Computed values

[DFT-r2SCAN] monoclinic Ag3GeF7 (space group Cm): C11 = 46.1 GPa, C12 = 38.7 GPa, C13 = 42.1 GPa, C22 = 67.9 GPa, C23 = 53.1 GPa, C33 = 69.3 GPa
[r2SCAN with HSE06 band edges] PdH on an AlSb (001) substrate (remark: this method failed its lab check): n-type Schottky barrier height = 1.11 eV, p-type Schottky barrier height = 0.46 eV
[DFT-PBEsol] rhombohedral Au2AlFeO4 (space group R-3m) (remark: doubtful): volume per atom = 10.9 Å³/atom
[DFT-r2SCAN] Y10NiAl3 (space group P63/mmc), Al and Y on each other's sites, charge: 0: defect formation energy E_form of a closely spaced antisite pair = 0.87 eV
[DFT-r2SCAN] MgP2O6 (space group C2/c): static k value = 5.7
[DFT-HSE06] tetragonal LaIrGe (space group P4/nmm): elastic constant C44 = 36.05 GPa, Poisson's ratio (Hill) = 0.199, polycrystalline longitudinal sound velocity = 3.701 km/s, polycrystalline transverse sound velocity = 2.270 km/s, ΘD (elastic) = 264.6 K
[r2SCAN+rVV10] orthorhombic Sr3ScAs3 (space group Pnma): energy above the convex hull = 0.0 meV/atom, cohesive energy of the solid = 4.19 eV atom⁻¹, volumetric mass density = 4.29 g/cm3
[DFT-r2SCAN] orthorhombic Rb2NpO4(O2) (space group Immm): minimum O–O interatomic distance = 1.33 angstrom, shortest Np–O bond length = 1.88 angstrom, shortest Rb–O bond length = 2.85 angstrom
[DFT-r2SCAN] monoclinic CaBi4S7 (space group Cm): n for E ∥ (θ = 34° from z, φ = 0° from x) = 2.933, n for E ∥ (θ = 56° from z, φ = 180° from x) = 3.203, n (E ∥ b) = 3.391
[DFT-r2SCAN] tetragonal TaW3 (space group P4/nmm): enthalpy of formation = -0.10 eV atom⁻¹
[DFT-r2SCAN] tetragonal Ga4SnSb2Te (space group I-42m), at a pressure of 8 GPa (remark: without LO-TO splitting): top zone-centre optical mode = 271 cm⁻¹
[G0W0+BSE] SnS2O8 (space group C2/m), at 3 GPa: EB of the lowest-lying direct exciton = 1.043 eV, index of refraction n at a wavelength of 589 nm accounting for electron-hole attraction = 1.734
[r2SCAN+rVV10 with HSE06 band edges] rhombohedral lithium hexachloroniobate (LiNbCl6) (space group R-3), Li self-interstitial (remark: further charges may be stable; The perfect crystal gains by a distortion that a defect or a carrier set off in another calculation, so it is probably unstable at 0 K, and these numbers are for the undistorted form): zero-phonon energy for hole capture at a centre of charge 0 = 2.42 eV, relaxation energy for hole capture in charge state 0 = 0.56 eV, average phonon energy for hole capture in charge state 0 = 41 meV, Huang–Rhys factor (lower bound) for hole capture in the 0 charge state = 13.7, classical activation barrier to radiationless hole capture at a centre of charge 0 = 1.55 eV, vertical emission energy for radiative hole capture by the 0 state = 1.86 eV
[DFT-r2SCAN] HfPt5As (space group P4/mmm) (remark: metallic, and in good metals electrons carry most of the heat): ratio of bulk to shear moduli (K/G) = 3.77, longitudinal sound velocity = 3.97 km/s, shear sound velocity = 1.76 km/s, Debye velocity = 1.98 km/s, TD = 232 K, theoretical minimum κL = 0.64 W/m·K
[DD-RSH-CAM] parawollastonite (monocalcium silicate), O self-interstitial: ε(−1/−2) − Ev = 5.41 eV, Ec − ε(−1/−2) = 3.71 eV
[DFT-r2SCAN] tetragonal Y3MgNi2 (space group P4/mmm): shortest Y–Ni bond length = 2.88 angstrom, minimum Mg–Mg interatomic distance = 3.40 angstrom
[rigid-ion Morse (force field)] orthorhombic Ba3Ca4O7 (space group Immm): min. optical phonon freq. at Γ (imag. as negative) = -41.86 cm⁻¹
[r2SCAN+U] orthorhombic Ca2Cr2O5 (space group Ima2), 600 K: percentage ratio of third-order to harmonic forces under classical thermal sampling = 22, percentage contribution of four-phonon processes to the scattering of heat-carrying phonons = 21, percentage of κ_lat carried by phonon coherences = 41
[HSE06 + SOC] monoclinic SrZrGeO5 (space group C2/c), hole transport: absolute Seebeck coefficient S(T = 300 K) at doping level N = 1e+18 cm⁻³ = 694 μV K⁻¹, absolute Seebeck coefficient S(T = 300 K) at doping level N = 1e+19 cm⁻³ = 496 μV K⁻¹, absolute Seebeck coefficient S(T = 300 K) at doping level N = 1e+20 cm⁻³ = 299 μV K⁻¹, absolute Seebeck coefficient S(T = 300 K) at doping level N = 1e+21 cm⁻³ = 104 μV K⁻¹
[PBE0] C-type yttrium sesquioxide, vacancy–Zr complex (V_Y–Zr_Y) (remark: the host may rearrange around Zr_Y–v_Y(+2); the host may rearrange around v_Y(+1)): E_bind (isolated defects minus complex) for (Zr_Y-V_Y)^+2 formed from Zr_Y^+1 + V_Y^+1 = 0.12 eV
[DFT-r2SCAN] hexagonal YMg14Ga (space group P-6m2): N(EF) = 0.47 per eV per atom
[r2SCAN with HSE06 band edges] crystalline TiZrN2 on amorphous HfO2 with 7 O/nm² between them (remark: a learned potential made the glass; doubtful): p-type Schottky barrier height = 3.243 eV
[DFT-r2SCAN] tetragonal ScMg2 (space group I4/mmm): main component Vzz of the EFG tensor at Sc = -0.80 ×10²¹ V/m², ηQ(Sc) = 0.00, absolute value of eQV_zz/h at the scandium nucleus = 4.28 MHz, highest ν_NQR(Sc) = 0.917 MHz, main component Vzz of the EFG tensor at Mg = -0.23 ×10²¹ V/m², ηQ(Mg) = 0.00
[r2SCAN with HSE06 band edges] kyanite-type Al2GeO5, O self-interstitial: ε(+2/+1) − Ev = 0.47 eV, Ec − ε(+2/+1) = 5.56 eV, ε(+1/0) − Ev = 1.50 eV, Ec − ε(+1/0) = 4.53 eV, ε(0/−2) − Ev = 3.71 eV, Ec − ε(0/−2) = 2.32 eV
[r2SCAN with HSE06 band edges] MgGa2O4 (space group P4122), Si on Ga's site, site 4b at 0.5 0.24 0, in the growth that favours it most (remark: further charges may be stable): formation energy with the Fermi level at midgap = -0.42 eV
[DFT-r2SCAN] tetragonal BaHgAsH (space group P4/nmm): min. optical phonon freq. at Γ (imag. as negative) = -27.99 cm⁻¹
[r2SCAN+rVV10, for the best-conducting or the mean polarisation] rhombohedral InSnS2 (space group R-3m): photon energy at which the interband ε2 reaches 1 for the best-conducting or the mean polarization = 0.70 eV
[DFT-r2SCAN] Ba3Pt4Sn4 (space group I-43m) (remark: metallic, and in good metals electrons carry most of the heat): ratio of bulk to shear moduli (K/G) = 5.58, longitudinal sound velocity = 3.17 km/s, shear sound velocity = 1.20 km/s, Debye velocity = 1.37 km/s, TD = 135 K, theoretical minimum κL = 0.34 W/m·K
[r2SCAN+rVV10] CaF2-type NiSi2 (110) covered by tetragonal Sr2Nb5O9 (001): interface separation energy = 1.28 J/m², d_min (film–substrate) = 3.04 angstrom, Φ(Sr2Nb5O9) − Φ(NiSi2) = -3.12 eV
[DFT-r2SCAN] Ag3Hf2F14 (space group P-1): average on-site harmonic force constant for silver = 211 N/m, average on-site harmonic force constant for hafnium = 450 N/m, average on-site harmonic force constant for fluorine = 120 N/m
[DFT-HSE06] rhombohedral Cs5CuAs2 (space group R-3m): me* = 0.22 m₀
[DFT-HSE06] tetragonal Li2CaGd4Mg4Si4O16F8 (space group I4122) (remark: the magnetic order is undecided): maximum magnetic moment on an individual atom = 6.89 Bohr magnetons, net magnetization = 0.00 T, energy by which FM order is favored over the best competing order = 0.0 meV per magnetic atom